Simulation summary

In₂Al₅As₄Bi₃ (R3m) / hybrid DFT (HSE06) / cell volume (hexagonal axes, 42 atoms) 1183 Å³
Mg₂BiS (R-3m) / DFT (PBEsol) / unit cell volume (hexagonal axes, 12 atoms) 263.3 Å³
Ba₃Lu₂Se₆ (I4/mmm) / DFT (r2SCAN) / conventional cell volume 729.2 Å³ / number of atoms in the cell 22
Nb₂MoZn₆ (P6₃/mmc) / DFT (r2SCAN) / cell volume V (Z = 4) 516.6 Å³
PVSe₂Te₂ (P2/m) / PBE+D3(BJ) / cell volume V (Z = 1) 134.4 Å³ / volume per atom 22.40 Å³
ScTiNi (P-62m) / PET-OMat-S (machine-learned potential) / cell volume V 152.3 Å³ / number of atoms in the cell 9
BaY2SnOS (P4/nmm) / r2SCAN+rVV10 / volume of the conventional unit cell 303.2 Å³ / number of formula units Z 2
CoPb₂ (C2/m) / DFT (r2SCAN) (remark: doubtful) / cell volume 272.9 Å³ / number of atoms in the cell 12